La4Ge2As [I-42d]
functional: r2SCAN meta-GGA
bulk modulus: 56 GPa